1. 4H-ZnS: r2SCAN shear modulus of elasticity 36 GPa, E-modulus 93 GPa; vs observed: ZnS (phase not stated): Young's modulus 74 GPa (standard grade); ZnS (β, F-43m): shear modulus 31.2 GPa